* Cs<sub>2</sub>Ge<sub>4</sub>O<sub>9</sub> in #176: HSE calculated direct band gap 4.82 eV, calculated band-gap energy (incl. SOC) 4.67 eV
* PbTl<sub>6</sub>Br<sub>8</sub> in #148: HSE calculated direct band gap 3.65 eV, calculated band-gap energy (incl. SOC) 3.17 eV, calculated min. direct gap (incl. SOC) 3.17 eV
* cubic CoSe2 in Pa-3: LAK calculated direct band gap 0.31 eV
* Cs2KNpF6 in R-3m: HSE calculated direct band gap 2.52 eV
* MnSr<sub>6</sub>N<sub>5</sub> in #193: HSE calculated direct band gap 1.88 eV
* TiTaP<sub>3</sub>O<sub>12</sub> in #148: HSE calculated direct band gap 4.79 eV
* CrLi<sub>2</sub>KH<sub>6</sub> in #58: HSE calculated direct band gap 3.94 eV
* szomolnokite (FeSO<sub>4</sub>·H<sub>2</sub>O) in #15: GGA-PBEsol calculated direct band gap 0.27 eV
* UTlK<sub>2</sub>Br<sub>6</sub> in #12: HSE calculated direct band gap 2.89 eV
* BaPtCm2O5 in P4/mbm: HSE calculated direct band gap 3.94 eV, calculated band-gap energy (incl. SOC) 3.60 eV
* InSiSe<sub>3</sub> in #148: HSE calculated direct band gap 2.10 eV
* TlCdCo2Br8 in P-1: HSE calculated direct band gap 0.47 eV
* PdNi<sub>3</sub>O<sub>6</sub> in #146: HSE calculated direct band gap 1.69 eV
* cubic SnBaO<sub>3</sub> in #221: r2SCAN+rVV10 calculated direct band gap 2.15 eV [observed: smallest direct gap = 3.5 eV (cubic perovskite, approximate)]
* MgAgK<sub>2</sub>F<sub>6</sub> in #123: HSE calculated direct band gap 2.00 eV
* USr<sub>2</sub>Rb<sub>2</sub>S<sub>6</sub> in #12: HSE calculated direct band gap 2.44 eV, calculated band-gap energy (incl. SOC) 2.23 eV, calculated min. direct gap (incl. SOC) 2.24 eV